First-principles data

Ga1 Pt1 Zn2 (space group P4/mmm)
functional: PBEsol
unit cell volume (4 atoms): 58.40 Å³

Ni6AlSe2 (space group I4mm)
functional: PET-OMat-S (machine-learned potential)
unit cell volume (18 atoms): 238.8 Å³
volume per atom: 13.26 Å³

C1 Sn1 (space group Imm2)
functional: rev-vdW-DF2
unit cell volume: 214.4 Å³
number of atoms in the cell: 12

CaAl3Ge (space group Cm)
functional: r2SCAN
unit cell volume: 204.3 Å³
number of formula units Z: 2